Simulation summary

Within DFT-r2SCAN, YCu2Al2 (I4/mmm) is found to have an energy above hull of 24 meV/atom, a cohesive energy of 4.28 eV/atom, a states at Fermi level of 0.45 per eV per atom, an unenhanced Sommerfeld coefficient of 5.30 mJ/(mol K²) and a density of 5.25 g/cm³.

Within DFT-r2SCAN, La₄Pt₂Au₅ (P2/m, No. 10) is found to have an energy above hull of 28 meV/atom, a cohesive energy of 4.99 eV/atom, a states at Fermi level of 0.64 per eV per atom, an unenhanced Sommerfeld coefficient of 16.6 mJ/(mol K²), a density of 11.8 g/cm³ and a formation energy with spin-orbit coupling of -0.961 eV/atom.

NaPu2F8 (P-1) was studied in r2SCAN+U, where its energy above hull equals 15 meV/atom, its states at Fermi level equals 0.64 per eV per atom, its unenhanced Sommerfeld coefficient equals 16.6 mJ/(mol K²), its density equals 7.28 g/cm³ and its states at Fermi level with spin-orbit coupling equals 0.66 per eV per atom.

L12 TiPd3 (Pm-3m) was studied in DFT-r2SCAN, where its energy above hull equals 9 meV/atom, its cohesive energy equals 4.90 eV/atom, its states at Fermi level equals 0.30 per eV per atom, its unenhanced Sommerfeld coefficient equals 2.88 mJ/(mol K²) and its density equals 10.33 g/cm³.

Within r2SCAN+rVV10, MnCl₆F₂ (C2/m, No. 12) is found to have an energy above hull of 106 meV/atom, a cohesive energy of 2.52 eV/atom, a states at Fermi level of 0.39 per eV per atom, an unenhanced Sommerfeld coefficient of 8.28 mJ/(mol K²) and a density of 2.63 g/cm³.

La₄Pd₂O (I4/mmm, No. 139) was studied in DFT-r2SCAN, where its energy above hull equals 78 meV/atom, its cohesive energy equals 5.12 eV/atom, its states at Fermi level equals 0.82 per eV per atom, its unenhanced Sommerfeld coefficient equals 13.44 mJ/(mol K²) and its density equals 7.10 g/cm³.

Sr₂Pd₆GaP (R3̄m, No. 166) was studied in DFT-r2SCAN, where its energy above hull equals 38 meV/atom, its cohesive energy equals 4.19 eV/atom, its states at Fermi level equals 0.07 per eV per atom, its unenhanced Sommerfeld coefficient equals 1.7 mJ/(mol K²) and its density equals 7.47 g/cm³.

Within DFT-r2SCAN, RhTeS₂ (R3̄m, No. 166) is found to have an energy above hull of 92 meV/atom, a cohesive energy of 3.74 eV/atom, a states at Fermi level of 0.29 per eV per atom, an unenhanced Sommerfeld coefficient of 2.72 mJ/(mol K²), a density of 5.77 g/cm³ and a formation energy with spin-orbit coupling of -0.343 eV/atom.

Within DFT-r2SCAN, BaRuInGa₂ (P4/mmm, No. 123) is found to have an energy above hull of 65 meV/atom, a cohesive energy of 3.74 eV/atom, a states at Fermi level of 0.55 per eV per atom, an unenhanced Sommerfeld coefficient of 6.45 mJ/(mol K²) and a density of 6.73 g/cm³.

Within DFT-r2SCAN, Sc₂CoAgC (P4/mmm, No. 123) is found to have an energy above hull of 16 meV/atom, a cohesive energy of 5.06 eV/atom, a states at Fermi level of 0.35 per eV per atom, an unenhanced Sommerfeld coefficient of 4.15 mJ/(mol K²) and a density of 5.80 g/cm³.

Zr₂WRu₅B₂ (P4/mbm, No. 127) was studied in DFT-r2SCAN, where its energy above hull equals 0.0 meV/atom, its cohesive energy equals 6.94 eV/atom, its states at Fermi level equals 0.22 per eV per atom, its unenhanced Sommerfeld coefficient equals 5.1 mJ/(mol K²), its density equals 10.89 g/cm³ and its formation energy with spin-orbit coupling equals -0.620 eV/atom.

Within DFT-r2SCAN, CaY₂S₃ (P3̄m1, No. 164) is found to have an energy above hull of 0.0 meV/atom, a cohesive energy of 5.53 eV/atom, a states at Fermi level of 0.30 per eV per atom, an unenhanced Sommerfeld coefficient of 4.20 mJ/(mol K²) and a density of 4.01 g/cm³.

Ti₂MoCu (P4/mmm, No. 123) was studied in DFT-r2SCAN, where its energy above hull equals 8 meV/atom, its cohesive energy equals 4.85 eV/atom, its states at Fermi level equals 0.91 per eV per atom, its unenhanced Sommerfeld coefficient equals 8.64 mJ/(mol K²) and its density equals 7.03 g/cm³.

Within DFT-r2SCAN, Mo3Fe2N (P4132) is found to have an energy above hull of 53 meV/atom, a cohesive energy of 5.30 eV/atom, a states at Fermi level of 0.68 per eV per atom, an unenhanced Sommerfeld coefficient of 9.60 mJ/(mol K²) and a density of 9.14 g/cm³.

Ni₃Cu₂Ga₂ (C2/m, No. 12) was studied in DFT-r2SCAN, where its energy above hull equals 69 meV/atom, its cohesive energy equals 4.11 eV/atom, its states at Fermi level equals 0.49 per eV per atom, its unenhanced Sommerfeld coefficient equals 8.05 mJ/(mol K²) and its density equals 8.99 g/cm³.

Within r2SCAN+rVV10, Cs₂CuPdCl₆ (I4/mmm, No. 139) is found to have an energy above hull of 8 meV/atom, a cohesive energy of 3.25 eV/atom, a states at Fermi level of 0.17 per eV per atom, an unenhanced Sommerfeld coefficient of 3.9 mJ/(mol K²) and a density of 4.38 g/cm³.

Ca₂ZnIn₂ (C2/m, No. 12) was studied in DFT-r2SCAN, where its energy above hull equals 33 meV/atom, its cohesive energy equals 2.57 eV/atom, its states at Fermi level equals 0.54 per eV per atom, its unenhanced Sommerfeld coefficient equals 6.35 mJ/(mol K²) and its density equals 4.67 g/cm³.

CaSc₅Ga₆ (C2/m, No. 12) was studied in DFT-r2SCAN, where its energy above hull equals 69 meV/atom, its cohesive energy equals 3.86 eV/atom, its states at Fermi level equals 0.49 per eV per atom, its unenhanced Sommerfeld coefficient equals 14.0 mJ/(mol K²) and its density equals 4.88 g/cm³.

Rh2AuGa2 (P4/mbm) was studied in DFT-r2SCAN, where its energy above hull equals 106 meV/atom, its cohesive energy equals 4.47 eV/atom, its states at Fermi level equals 0.42 per eV per atom, its unenhanced Sommerfeld coefficient equals 4.90 mJ/(mol K²), its density equals 12.2 g/cm³ and its formation energy with spin-orbit coupling equals -0.475 eV/atom.

Within DFT-r2SCAN, Sr₃Al₄Ge₂ (P6̄2m, No. 189) is found to have an energy above hull of 94 meV/atom, a cohesive energy of 3.46 eV/atom, a states at Fermi level of 0.36 per eV per atom, an unenhanced Sommerfeld coefficient of 7.56 mJ/(mol K²) and a density of 3.96 g/cm³.

Within DFT-r2SCAN, SrPtAl (P2₁3, No. 198) is found to have an energy above hull of 0.0 meV/atom, a cohesive energy of 4.63 eV/atom, a states at Fermi level of 0.41 per eV per atom, an unenhanced Sommerfeld coefficient of 2.88 mJ/(mol K²), a density of 6.79 g/cm³ and a formation energy with spin-orbit coupling of -0.922 eV/atom.

MgAg4 (I4/m) was studied in DFT-r2SCAN, where its energy above hull equals 2 meV/atom, its cohesive energy equals 2.74 eV/atom, its states at Fermi level equals 0.27 per eV per atom, its unenhanced Sommerfeld coefficient equals 3.20 mJ/(mol K²) and its density equals 8.69 g/cm³.

Ag₆TeSe₂ (C2/c, No. 15) was studied in DFT-r2SCAN, where its energy above hull equals 39 meV/atom, its cohesive energy equals 2.81 eV/atom, its states at Fermi level equals 0.016 per eV per atom, its unenhanced Sommerfeld coefficient equals 0.36 mJ/(mol K²), its density equals 7.82 g/cm³ and its formation energy with spin-orbit coupling equals -0.080 eV/atom.

Within r2SCAN+rVV10, Y₄SbAs₂ (Cmcm, No. 63) is found to have an energy above hull of 41 meV/atom, a cohesive energy of 5.19 eV/atom, a states at Fermi level of 0.55 per eV per atom, an unenhanced Sommerfeld coefficient of 9.10 mJ/(mol K²), a density of 5.51 g/cm³ and a formation energy with spin-orbit coupling of -1.432 eV/atom.

MnSn2SbS5 (Cmc21) was studied in r2SCAN+rVV10, where its energy above hull equals 118 meV/atom, its cohesive energy equals 3.65 eV/atom, its states at Fermi level equals 0.13 per eV per atom, its unenhanced Sommerfeld coefficient equals 2.70 mJ/(mol K²), its density equals 4.48 g/cm³ and its formation energy with spin-orbit coupling equals -0.469 eV/atom.

Within DFT-r2SCAN, AgAu₂ (I4/mmm, No. 139) is found to have an energy above hull of 10 meV/atom, a cohesive energy of 3.29 eV/atom, a states at Fermi level of 0.26 per eV per atom, an unenhanced Sommerfeld coefficient of 1.83 mJ/(mol K²), a density of 15.95 g/cm³ and a formation energy with spin-orbit coupling of -0.053 eV/atom.

ScTaN₂ (P6₃/mmc, No. 194) was studied in DFT-r2SCAN, where its energy above hull equals 0.0 meV/atom, its cohesive energy equals 7.26 eV/atom, its states at Fermi level equals 0.007 per eV per atom, its unenhanced Sommerfeld coefficient equals 0.064 mJ/(mol K²), its density equals 9.83 g/cm³ and its formation energy with spin-orbit coupling equals -1.861 eV/atom.

MnRu₃ (Pmmn, No. 59) was studied in DFT-r2SCAN, where its energy above hull equals 49 meV/atom, its cohesive energy equals 5.54 eV/atom, its states at Fermi level equals 0.78 per eV per atom, its unenhanced Sommerfeld coefficient equals 7.40 mJ/(mol K²) and its density equals 11.09 g/cm³.

La₂Cu₃Zn₄Al (P4̄m2, No. 115) was studied in DFT-r2SCAN, where its energy above hull equals 70 meV/atom, its cohesive energy equals 3.19 eV/atom, its states at Fermi level equals 0.71 per eV per atom, its unenhanced Sommerfeld coefficient equals 16.7 mJ/(mol K²) and its density equals 6.76 g/cm³.

Within DFT-r2SCAN, Tb₃Cu₄Ge₄ (Immm, No. 71) is found to have an energy above hull of 0.0 meV/atom, a states at Fermi level of 0.19 per eV per atom, an unenhanced Sommerfeld coefficient of 5.0 mJ/(mol K²) and a density of 8.80 g/cm³.

Cu₂Cr₃NbS₈ (Pmna, No. 53) was studied in DFT-r2SCAN, where its energy above hull equals 0.0 meV/atom, its cohesive energy equals 4.40 eV/atom, its states at Fermi level equals 0.019 per eV per atom, its unenhanced Sommerfeld coefficient equals 0.6 mJ/(mol K²) and its density equals 4.28 g/cm³.

Y₃Au₄In₇ (C2/m, No. 12) was studied in DFT-r2SCAN, where its energy above hull equals 37 meV/atom, its cohesive energy equals 3.66 eV/atom, its states at Fermi level equals 0.32 per eV per atom, its unenhanced Sommerfeld coefficient equals 10.4 mJ/(mol K²), its density equals 9.65 g/cm³ and its formation energy with spin-orbit coupling equals -0.622 eV/atom.